Formula  Space group  Functional  Result  expt.
Zr3TiN4  Pm-3m  r²SCAN  energy above the hull (EAH) 63 meV per atom; cohesive energy 7.00 eV per atom; density of states at the Fermi level 0.37 per eV per atom; unrenormalized Sommerfeld coefficient γ_0 7.04 mJ/(mol K²); density 6.80 g/cc  -
La3Pd5Ge  Imma, no. 74  r²SCAN  energy above the hull (EAH) 27 meV per atom; cohesive energy 4.91 eV per atom; density of states at the Fermi level 0.45 per eV per atom; unrenormalized Sommerfeld coefficient γ_0 9.45 mJ/(mol K²); density 8.82 g/cc  -
antiperovskite SrPt3P  -  r²SCAN  energy above the hull (EAH) 0.0 meV per atom; cohesive energy 5.38 eV per atom; density of states at the Fermi level 0.44 per eV per atom; unrenormalized Sommerfeld coefficient γ_0 5.20 mJ/(mol K²); density 12.68 g/cc; ΔH_f (incl. SOC) -0.892 eV per atom  Sommerfeld coefficient 12.7 mJ/(mol K²) (polycrystal, specific heat)
CaPd2Al2  I4/mmm, no. 139  r²SCAN  energy above the hull (EAH) 53 meV per atom; cohesive energy 4.27 eV per atom; density of states at the Fermi level 0.42 per eV per atom; unrenormalized Sommerfeld coefficient γ_0 4.90 mJ/(mol K²); density 5.38 g/cc  -
BaRh2Al9  P6/mmm  r²SCAN  energy above the hull (EAH) 0.0 meV per atom; cohesive energy 4.38 eV per atom; density of states at the Fermi level 0.13 per eV per atom; unrenormalized Sommerfeld coefficient γ_0 3.6 mJ/(mol K²); density 4.24 g/cc  -
ScSi3  Cmcm  r²SCAN  energy above the hull (EAH) 113 meV per atom; cohesive energy 4.83 eV per atom; density of states at the Fermi level 0.30 per eV per atom; unrenormalized Sommerfeld coefficient γ_0 2.80 mJ/(mol K²); density 3.22 g/cc  -
CaY2SnC  P4/mmm, no. 123  r²SCAN  energy above the hull (EAH) 22 meV per atom; cohesive energy 4.93 eV per atom; density of states at the Fermi level 0.09 per eV per atom; unrenormalized Sommerfeld coefficient γ_0 1.00 mJ/(mol K²); density 4.87 g/cc; ΔH_f (incl. SOC) -0.690 eV per atom  -
Ir5Pt  P4/mmm, no. 123  r²SCAN  energy above the hull (EAH) 30 meV per atom; cohesive energy 6.85 eV per atom; density of states at the Fermi level 1.02 per eV per atom; unrenormalized Sommerfeld coefficient γ_0 14.46 mJ/(mol K²); density 22.23 g/cc; ΔH_f (incl. SOC) 0.026 eV per atom  -